Simulation summary

compound; space group; functional; result
C23H12F3NO6S4; No. 2; HSE06+D3(BJ); calculated minimum vertical band gap 1.801 eV
Zr10Ir3Pt3; P-62m; r²SCAN; shear modulus G 43 GPa